DFT results

| Crystal | Space group | Functional | Result |
|---|---|---|---|
| ScPtGa | Pnma | r2SCAN | conventional cell volume (12 atoms) 207.1 Å³; volume per atom 17.26 Å³ |
| InAlTe₂ | I4/mcm | TPSS | unit cell volume 483.8 Å³; number of atoms in the cell 16 |
| TiSiO4 | F-43m | SevenNet-l3i5 (machine-learned potential) | unit-cell volume 503.8 Å³; number of formula units Z 4 |
| Zr₂CdAl | P4/mmm | r2SCAN | volume of the unit cell (4 atoms) 80.88 Å³; volume per atom 20.22 Å³ |
| Zr₂TiN₃ | Immm | r2SCAN | volume of the conventional unit cell 135.5 Å³; number of formula units Z 2; volume per atom 11.29 Å³ |
| Y₆GaSe₂S₃ | C2/m | r2SCAN | conventional cell volume 550.6 Å³; number of formula units Z 2 |
| CaAu2GaAl | I-4m2 | r²SCAN+SOC | volume of the conventional unit cell (10 atoms) 201.2 Å³; volume per atom 20.12 Å³ |
| Y2HfCo | Pnma | r2SCAN | cell volume V (Z = 4) 377.9 Å³ |
| CsSnSbBr₆ | P312 | PBEsol | volume of the conventional unit cell 379.6 Å³; number of atoms in the cell 9 |
| BaCaTi₂O₆ | I4mm | r2SCAN | cell volume V 249.4 Å³; number of formula units Z 2 |
| Sr₂IrPtC₂ | Pmmm | PBEsol | volume of the unit cell (Z = 1) 116.3 Å³ |
| SnGe3 | P3m1 | rSCAN | conventional cell volume 103.8 Å³; number of formula units Z 1; volume per atom 25.95 Å³ |